DFT results

crystal  symmetry  system  theory  result
ordered Ge0.125Si0.875  R3m, #160  (0001) biaxial strain, ε = -1.5%  PBEsol  elastic strain energy 6.349 meV/atom; average in-plane stress (tensile positive) -3.358 GPa
ZrNb7N8  C2/m, #12  +2% equibiaxial strain in (010), other strain components zero  PET-OMAD-S (machine-learned potential)  elastic strain energy 16.24 meV/atom; average in-plane stress (tensile positive) 11.50 GPa
TaNbO5  P2/m, #10  +1.5% equibiaxial strain in (001), other strain components zero  PBEsol  elastic strain energy 9.599 meV/atom; average in-plane stress (tensile positive) 7.673 GPa
rock-salt SrTe  Fm-3m, #225  +2.4% equibiaxial strain in (110), other strain components zero  SevenNet-0 (machine-learned potential)  elastic strain energy 8.176 meV/atom; average in-plane stress (tensile positive) 1.365 GPa
2H-SiC  -  (10-10) biaxial strain, ε = -0.75%  GFN1-xTB (tight binding)  elastic strain energy 1.864 meV/atom; average in-plane stress (tensile positive) -3.536 GPa
3R-CuRhO2  -  (0001) biaxial strain, ε = +1.6%  PBEsol  elastic strain energy 3.212 meV/atom; average in-plane stress (tensile positive) 3.162 GPa
antifluorite Na2Se  Fm-3m, #225  uniaxial strain ε = +1.5% along [001]  PBEsol  elastic strain energy 0.652 meV/atom; uniaxial stress (tension positive) 0.583 GPa
wurtzite AlN  P63mc, #186  uniaxial strain ε = +0.75% along [11-20]  PET-MAD-S 1.6 (machine-learned potential)  elastic strain energy 0.620 meV/atom; uniaxial stress (tension positive) 2.482 GPa
Cd2PI  R3m, #160  -1.5% equibiaxial strain in (0001), other strain components zero  PBE+D3(BJ)  elastic strain energy 5.306 meV/atom; average in-plane stress (tensile positive) -1.668 GPa
Zn2STe  P-4m2  +3% biaxial strain in the (001) plane, other dimensions held  LAK  elastic strain energy 19.23 meV/atom; average in-plane stress (tensile positive) 3.791 GPa
antifluorite Be2C  -  uniaxial strain ε = -0.8% along [111]  optB86b-vdW  elastic strain energy 0.636 meV/atom; uniaxial stress (tension positive) -3.743 GPa
HfSiC2  P3m1, #156  uniaxial strain ε = +3% along [1-100]  rSCAN  elastic strain energy 7.790 meV/atom; uniaxial stress (tension positive) 6.339 GPa
Al3BN2P2  P-4m2, #115  uniaxial strain ε = +1.6% along [001]  r2SCAN  elastic strain energy 1.563 meV/atom; uniaxial stress (tension positive) 2.581 GPa
3R-WS2  -  uniaxial strain ε = -0.8% along [11-20]  PBE+D3(BJ)  elastic strain energy 0.890 meV/atom; uniaxial stress (tension positive) -1.974 GPa
Nowotny–Juza LiZnP  -  -1.5% uniaxial deformation along [001], cell otherwise fixed  PET-MAD-S 1.6 (machine-learned potential)  elastic strain energy 1.480 meV/atom; uniaxial stress (tension positive) -2.037 GPa
ZnSiN2  R3m, #160  (0001) biaxial strain, ε = +0.75%  SevenNet-l3i5+D3(BJ) (machine-learned potential)  elastic strain energy 1.493 meV/atom; average in-plane stress (tensile positive) 3.020 GPa
anatase TiO2  -  (001) biaxial strain, ε = +2%  GFN1-xTB (tight binding)  elastic strain energy 5.222 meV/atom; average in-plane stress (tensile positive) 4.080 GPa
Cd3HgS2Se2  Pmm2, #25  (100) biaxial strain, ε = -1.5%  PBEsol  elastic strain energy 3.257 meV/atom; average in-plane stress (tensile positive) -1.224 GPa
zinc-blende ZnS  F-43m, #216  uniaxial strain ε = +0.75% along [111]  PBE+D3  elastic strain energy 0.476 meV/atom; uniaxial stress (tension positive) 1.011 GPa
LaSO  Cmce  +1.5% uniaxial strain along [100]  MACE-MPA-0 (machine-learned potential)  elastic strain energy 1.219 meV/atom; uniaxial stress (tension positive) 1.371 GPa
W2Mo3N5  P-6m2  +1.6% biaxial strain in the (0001) plane  PET-MAD-S 1.6 (machine-learned potential)  elastic strain energy 7.632 meV/atom; average in-plane stress (tensile positive) 7.451 GPa
zinc-blende GaSb  F-43m  +2% biaxial strain in the (001) plane  PBE+SOC  elastic strain energy 5.161 meV/atom; average in-plane stress (tensile positive) 1.407 GPa
α-quartz SiO2  P3121  +3% biaxial strain in the (0001) plane, other dimensions held  PBE+D3  elastic strain energy 6.874 meV/atom; average in-plane stress (tensile positive) 2.788 GPa
rock-salt ScN  Fm-3m  +2% uniaxial strain along [001]  PET-OMAD-S (machine-learned potential)  elastic strain energy 4.794 meV/atom; uniaxial stress (tension positive) 6.647 GPa
Be  P63/mmc, #194  uniaxial strain ε = -1.2% along [0001]  MACE-MPA-0 (machine-learned potential)  elastic strain energy 1.126 meV/atom; uniaxial stress (tension positive) -3.941 GPa
zinc-blende InP  -  uniaxial strain ε = +1.5% along [001]  GFN1-xTB (tight binding)  elastic strain energy 0.900 meV/atom; uniaxial stress (tension positive) 0.738 GPa
anatase-type ZrO2  -  uniaxial strain ε = -1.5% along [001]  MACE-MPA-0 (machine-learned potential)  elastic strain energy 1.301 meV/atom; uniaxial stress (tension positive) -1.864 GPa
Li2O  Fm-3m, #225  sheared by +2.25% between the [001] and [110] axes  PBE  elastic strain energy 0.725 meV/atom; shearing stress (τ) 1.268 GPa
TlAlSe2  I4/mcm, #140  (100) biaxial strain, ε = +2.25%  PBEsol  elastic strain energy 5.876 meV/atom; average in-plane stress (tensile positive) 1.593 GPa
MgGeO3  R32, #155  (11-20) biaxial strain, ε = -0.8%  PBE  elastic strain energy 1.528 meV/atom; average in-plane stress (tensile positive) -2.772 GPa
Zn2BiNbN4  Pm, #6  (010) biaxial strain, ε = +0.75%  PET-OMAD-S (machine-learned potential)  elastic strain energy 1.128 meV/atom; average in-plane stress (tensile positive) 1.769 GPa
Bi2Se2Te  -  2D sheet, ε_biax = -2% in plane  LDA  elastic strain energy 6.536 meV/atom; mean in-plane 2D stress (positive = tensile) -1.768 N/m